First-principles data

crystal, symmetry, method, p-type zT_max at 900 K with κ_lat extrapolated from 300 K
NbI2Br2, Immm, "derived from AMSET without the carriers' screening of phonons (r2SCAN's bands fitted to HSE06's, with spin-orbit coupling), and from the phonons' Boltzmann equation (r2SCAN+rVV10)", 1.35